Simulation summary

We ran r²SCAN on TaAl2Sr3O9 in P-3m1 and found that its formation energy relative to the convex hull is 37 meV atom⁻¹, its energy of cohesion is 6.27 eV/atom, its N(E_F) is 0.22 per eV per atom, its band-structure Sommerfeld coefficient γ_band is 7.7 mJ/(mol K²), its crystallographic density D_x is 6.15 g/cm^3 and its SOC-corrected formation energy is -3.196 eV/atom. We ran r²SCAN on BiPd8 in I4/mmm and found that its formation energy relative to the convex hull is 4 meV atom⁻¹, its energy of cohesion is 4.03 eV/atom, its N(E_F) is 1.02 per eV per atom, its band-structure Sommerfeld coefficient γ_band is 21.60 mJ/(mol K²), its crystallographic density D_x is 12.35 g/cm^3 and its SOC-corrected formation energy is -0.103 eV/atom. We ran r²SCAN on RuZnGe4 in I4/mcm and found that its formation energy relative to the convex hull is 92 meV atom⁻¹, its energy of cohesion is 3.93 eV/atom, its N(E_F) is 0.11 per eV per atom, its band-structure Sommerfeld coefficient γ_band is 1.62 mJ/(mol K²) and its crystallographic density D_x is 7.79 g/cm^3. We ran PBEsol+DMFT on VInSe2 in P-6m2 (+2.25% shear deformation between [0001] and [1-100]) and found that its electronic specific heat coefficient is 5.872 mJ/(mol K²). We ran r2SCAN, harmonic, at constant volume on Ta3Co3GaSiAs in C222 and found that its C_v (r2SCAN, harmonic, T = 298 K) is 202.5 J/(mol K). We ran r2SCAN+rVV10 on BiMg5Sb2 in Immm and found that its formation energy relative to the convex hull is 104 meV atom⁻¹, its energy of cohesion is 2.45 eV/atom, its N(E_F) is 0.21 per eV per atom, its band-structure Sommerfeld coefficient γ_band is 4.08 mJ/(mol K²), its crystallographic density D_x is 4.74 g/cm^3 and its SOC-corrected formation energy is -0.298 eV/atom. We ran r²SCAN on Rh2MgCaGe2 in P4mm and found that its formation energy relative to the convex hull is 71 meV atom⁻¹, its energy of cohesion is 4.43 eV/atom, its N(E_F) is 0.42 per eV per atom, its band-structure Sommerfeld coefficient γ_band is 5.88 mJ/(mol K²) and its crystallographic density D_x is 6.11 g/cm^3. When Al5Ru in P-3m1 is calculated with PBEsol+DMFT, the electronic specific heat coefficient is 6.762 mJ/(mol K²). When GaRh2Y in P4/mmm is calculated with r²SCAN, the formation energy relative to the convex hull is 64 meV atom⁻¹, the energy of cohesion is 5.29 eV/atom, the N(E_F) is 0.18 per eV per atom, the band-structure Sommerfeld coefficient γ_band is 1.68 mJ/(mol K²) and the crystallographic density D_x is 9.21 g/cm^3. When MgZn2Se3 in P3m1 is calculated with GGA-PBEsol, the lowest zone-centre optic mode frequency (negative when imaginary) is 43.17 cm⁻¹, the average ε_∞ is 6.456, the average linear thermal expansion coefficient at 300 K is 6.084 10⁻⁶/K, the average Grüneisen parameter at 300 K is 0.645, the C_p at 300 K is 141.00 J/(mol K) and the S(298.15 K) is 213.00 J/(mol K). We ran r2SCAN+U on Mg2Co3O8 in P63mc and found that its vibrational entropy at 50 K is 5 J/(mol K), its vibrational entropy at 100 K is 25 J/(mol K), its vibrational entropy at 200 K is 94 J/(mol K), its vibrational entropy at 298 K is 169 J/(mol K), its vibrational entropy at 600 K is 352 J/(mol K) and its vibrational entropy at 1000 K is 507 J/(mol K). When ZnB2O4 in I-4 is calculated with r2SCAN, quasi-harmonic to first order, at constant pressure, with the electrons' part, if any, the r2SCAN isobaric heat capacity at 300 K is 95.2 J/(mol K).